crystal  space group  functional  share of polar phonons in the pure crystal's scattering of electrons at 300 K [%]  ratio of the best axis's peak power factor with electrons at 300 K by AMSET to the worst axis's at that doping  peak power factor with electrons at 300 K by AMSET along the best axis [μW/(cm K²)]  conductivity with 10¹⁹ electrons per cm³ at 300 K by AMSET [S/cm]  mobility with 10¹⁹ electrons per cm³ at 300 K by AMSET [cm²/(V s)]
HgCu2SiTeS3  Cm, monoclinic  AMSET without the carriers' screening of phonons (r²SCAN's bands fitted to HSE06's, with spin-orbit coupling)  95  2.2  6.6  182  113